Computed values

Ca2AsI [R-3m] (temperature: 300, doping: 19) was studied in r²SCAN's bands with HSE06+D3's correction to the gap (with spin-orbit coupling), where its theoretical bandgap including spin-orbit coupling (negative if the bands overlap) equals 1.97 eV. Al2I3Br3 [#157] (temperature: 300, doping: 19) was studied in r²SCAN's bands with HSE06's correction to the gap (with spin-orbit coupling), where its theoretical bandgap including spin-orbit coupling (negative if the bands overlap) equals 2.70 eV.